Simulation summary

r²SCAN gives Ta4AlC3 (10-10) (P63/mmc, No. 194) a γ_surf of 2.2 J m⁻². r²SCAN gives NiNb3S6 (10-10) (P6322, No. 182) (top layer a half-occupied layer of Nb2S4, then NiNb2S4) a γ_surf of 1.4 J m⁻². r²SCAN predicts that La5Ni2Al3 (010) (Cmcm, No. 63) (non-spin-polarized) has a γ_surf of 0.9 J m⁻². r²SCAN predicts that elpasolite Rb2NaBiF6 (110) has a γ_surf of 0.3 J m⁻². r²SCAN gives the (0001) surface of Zr30BeIn4CBi18 (P31m) a γ_surf of 1.0 J m⁻². SevenNet-l3i5 (machine-learned potential) gives the (110) surface of InGaAlP3 (Cmc21) (11.6 Å film) a γ_surf of 0.6 J m⁻². r²SCAN gives Ba2YAs3 (131) (C2/m, No. 12) a γ_surf of 0.0 J m⁻². r²SCAN gives Ni4Ge3Si (210) (P21/m, No. 11) (non-spin-polarized) a γ_surf of 1.5 J m⁻². r²SCAN gives half-Heusler ZrNiSn (111) (non-spin-polarized) a γ_surf of 1.9 J m⁻². r²SCAN gives SrPbLa2Ga2O8 (100) (P21, No. 4) a γ_surf of 0.9 J m⁻². r2SCAN+rVV10 predicts that Hg8In (011) (C2/m, No. 12) (remark: perhaps lowered by a distortion) has a γ_surf of 0.5 J m⁻². GGA-PBEsol gives LiLa2O3H (010) (Immm, No. 71) (t_film = 5.6 Å) a γ_surf of 1.2 J m⁻². r²SCAN predicts that Sc5Ag4Si6 (100) (Immm, No. 71) (top layer Sc5Ag4Si6, then Sc5Ag4Si6) has a γ_surf of 1.6 J m⁻². r²SCAN gives calcite-type ScBO3 (10-17) a γ_surf of 1.2 J m⁻². r²SCAN gives the (001) surface of TiNiCu (I4mm) (no spin) a γ_surf of 2.4 J m⁻². GGA-PBEsol predicts that HfZrCSb (11-20) (P-3m1, No. 164) (t_film = 5.1 Å) has a γ_surf of 2.0 J m⁻².